First-principles data

Within GGA-PBEsol, RbLiCaTe2 (space group I-4m2) is found to have a lowest zone-center optical phonon frequency (negative if imaginary) of 35.09 cm-1, an average high-frequency dielectric constant of 4.618, a directionally averaged long-wavelength refractive index of 2.149 and a birefringence Δn (n_e − n_o) of -0.023.